Simulation summary

compound & space group & theory & remark & result \\
\hline
ZnPd₂Ba & R3̄m, #166 & r2SCAN & - & absorption of a small sphere in water (400 to 700 nm) 24 μm²/μm³; absorption of a small sphere in water (700 to 1350 nm) 8.3 μm²/μm³ \\
Rb2SF4Br2 & I4/mmm & SevenNet-l3i5 (machine-learned potential) & without LO-TO splitting & highest zone-center phonon frequency 479 cm-1 \\